r2SCAN predicts that ScAgGe₂ (space group #123) has a bare conduction-electron plasma energy E_p of 6.25 eV, an unscreened plasma energy (minimum over polarisation directions) of 6.11 eV, a lowest bulk plasmon energy of 15.25 eV, a Q_LSP (−ε′/ε″) at 633 nm of 0.41, an absorptance averaged over the solar spectrum in the opaque limit of 31 % and a T_vis of a 10 nm film of 20 %.
r2SCAN predicts that Ba2Pd6PtP (space group C2/m) has a plasma frequency of 2.57 eV, an rms band velocity at the Fermi level of 3.59 ×10⁵ m/s, a bulk resistivity × electron mean free path of 28.1 ×10⁻¹⁶ Ω m², a ħω_p,min of 2.32 eV, a largest principal value of ω_p of 2.94 eV and a figure of merit ρλ along the optimal transport axis of 21.5 ×10⁻¹⁶ Ω m².
r2SCAN gives TaV2N3 (space group P4/mmm) (on the lattice of TaNb2N3) (remark: doubtful) a lowest zone-center optical phonon frequency (negative if imaginary) of -109.2 cm-1.
r²SCAN with HSE06 band edges gives a Zr vacancy defect (Vac_Zr) in ZrRhSb (space group #216) a (-1/-2) defect level above the top of the valence band of 0.61 eV, a (-1/-2) defect level below the bottom of the conduction band of 0.92 eV, a (-2/-3) defect level above the top of the valence band of 0.69 eV and a (-2/-3) defect level below the bottom of the conduction band of 0.85 eV.